* cubic Li$_2$AuCl in Fm$\bar{3}$m: HSE06 hybrid DFT formation energy -0.8 eV atom⁻¹
* monoclinic BiCuO$_2$(001) in P2$_1$/m, outermost layer O, subsurface Bi: r2SCAN+rVV10 outward relaxation of surface O atoms relative to the slab center -0.01 Å
* Ca5(AsO4)3F in P-1: r2SCAN meta-GGA conduction-band effective mass 0.51 mₑ
* monoclinic NHS$_2$O$_4$F$_2$ in P2$_1$: r2SCAN+rVV10 O 2p PDOS per atom integrated over occupied states 4.7, oxygen 2p band centre (filled states only, valence band top at zero) -2.19 eV, F 2p PDOS per atom integrated over occupied states 5.4, fluorine 2p band centre (filled states only, valence band top at zero) -4.57 eV
* orthorhombic Ca$_2$MgCdO$_4$ in Cmmm: SG4 mean high-frequency relative permittivity 4.459, n$_∞$ (orientational average) 2.112
* orthorhombic CuSi in Immm: AM05 lowest zone-centre optic mode frequency (negative when imaginary) 99.71 cm-1
* orthorhombic Ag$_2$GeSiTe$_4$ in Fmm2, -1% [001] uniaxial strain: HSE06 hybrid DFT calculated lowest direct band-gap energy E$_{dir}$ 0.642 eV
* cubic Sr$_6$PuO$_8$ in Fm$\bar{3}$m: r2SCAN meta-GGA E$_{hull}$ 39 meV atom⁻¹, cohesive energy 5.52 eV atom⁻¹, density 5.53 g cm⁻³, ΔH$_f$ (incl. SOC) -3.087 eV atom⁻¹